First-principles data

| Compound | Space group | Functional | Electronic density of states at the Fermi level N(E$_F$) [per eV per atom] |
|---|---|---|---|
| Cr2Rh9Pt | P-1 | r2SCAN | 1.02 |